crystal, symmetry, method, vibrational entropy (50 K) [J/(mol K)], vibrational entropy (100 K) [J/(mol K)], vibrational entropy (200 K) [J/(mol K)], vibrational entropy (298 K) [J/(mol K)], vibrational entropy (600 K) [J/(mol K)], vibrational entropy (1000 K) [J/(mol K)]
TaFe2Te3, "P21/m, no. 11", r2SCAN+rVV10, 31.8, 87.6, 172.2, 228.0, 330.0, 405.6
KH3Cl4, "R-3c, no. 167", DFT (r2SCAN), 52.0, 115.2, 197.6, 254.4, 366.4, 456.8
FeH6P3O6, "R-3, no. 148", r2SCAN+rVV10, 18, 59, 144, 216, 389, 550
Ga2O5P, "P-1, no. 2", DFT (r2SCAN), 7.2, 30.4, 83.2, 131.2, 241.6, 335.2
Al2Ca3N4, "C2/c, no. 15", DFT (r2SCAN), 5.4, 29.7, 93.6, 153.9, 286.2, 395.1
BeNa2Se2, "Ibam, no. 72", DFT (r2SCAN), 18.0, 57.5, 120.0, 163.5, 246.5, 309.0
ScCoGe, Pnma, DFT (r2SCAN), 4.5, 22.2, 58.8, 85.2, 135.3, 173.1
Ni4La3Ge4, "Immm, no. 71", DFT (r2SCAN), 53, 158, 317, 419, 607, 746